1. BaNiPaSe4 (P2_1/m): r²SCAN+rVV10 formation energy -1.50 eV per atom
2. Ta2Nb2MoP5 (P-6m2): PET-OMat-S (machine-learned potential) formation energy -0.88 eV per atom